Calculated properties

- tetragonal MgCu2SnTe4 (space group I-42m), Nb_Sn, 1 in 4: DFT (r2SCAN) total magnetic moment per cell 1 Bohr magnetons, largest local magnetic moment (spin contribution) 0.886 Bohr magnetons
- hexagonal MgCu5 (space group P6/mmm): MS-B86bl density of states N(E) averaged over approximately EF ± 0.4 eV 0.327 states/eV per atom